Computed values

Within r2SCAN, hexagonal La2O2(CN2) [P63/mmc] is found to have a main component Vzz of the EFG tensor at La of 8.15 ×10²¹ V/m², an EFG asymmetry parameter η at the La site of 0.00, a magnitude of the La quadrupole coupling constant of 40.6 MHz, a highest La NQR frequency of 8.70 MHz, a main component Vzz of the EFG tensor at C of -4.06 ×10²¹ V/m² and an EFG asymmetry parameter η at the C site of 0.00.
triclinic C16H8Cl2N2O2S2 [P-1] was studied in r2SCAN+rVV10, where its main component Vzz of the EFG tensor at O equals -12.6 ×10²¹ V/m², its EFG asymmetry parameter η at the O site equals 0.60, its magnitude of the O quadrupole coupling constant equals 7.77 MHz, its highest O NQR frequency equals 2.20 MHz, its main component Vzz of the EFG tensor at N equals -6.03 ×10²¹ V/m² and its EFG asymmetry parameter η at the N site equals 0.51.